Formula; Space group; Method; Sodium phonon band centre [1/cm]; Antimony phonon band centre [1/cm]; Sulfur phonon band centre [1/cm]
monoclinic NaSbS2; C2/c; r²SCAN; 139; 111; 203